DFT results

Within r2SCAN, chalcopyrite ZnSiAs2 (I-42d) (temperature: 300) is found to have a c-axis lattice thermal conductivity at room temperature from the Boltzmann transport equation with r2SCAN of 20.97 W/m·K. In experiments on it, the thermal conductivity is 0.14 W/(cm K) (300 K).
Within r2SCAN, Ga4HgP4Se (R3m) is found to have a c-axis lattice thermal conductivity at room temperature from the Boltzmann transport equation with r2SCAN of 1.32 W/m·K.
Within r2SCAN, Ta2BiLaCa4O12 (P1) (temperature: 300) is found to have a c-axis lattice thermal conductivity at room temperature from the Boltzmann transport equation with r2SCAN of 1.78 W/m·K.
Within r2SCAN, willemite-type Zn2GeO4 (temperature: 300) is found to have a c-axis lattice thermal conductivity at room temperature from the Boltzmann transport equation with r2SCAN of 6.96 W/m·K.
Ge3SiO8 (Cmmm) (temperature: 300) was studied in r2SCAN, where its c-axis lattice thermal conductivity at room temperature from the Boltzmann transport equation with r2SCAN equals 47.54 W/m·K.
Hf2BO8P (I-4m2) (temperature: 300) was studied in r2SCAN, where its c-axis lattice thermal conductivity at room temperature from the Boltzmann transport equation with r2SCAN equals 20.79 W/m·K.
Within r2SCAN, BeCdSe2 (I-42d) (temperature: 300) is found to have a c-axis lattice thermal conductivity at room temperature from the Boltzmann transport equation with r2SCAN of 6.28 W/m·K.
Within r2SCAN, hollandite TiO2 (I4/m) (temperature: 300) is found to have a c-axis lattice thermal conductivity at room temperature from the Boltzmann transport equation with r2SCAN of 8.94 W/m·K. Measurements on TiO2 (rutile, P42/mnm) find a thermal conductivity of 12.9 W/(m K) (along c, 298 K).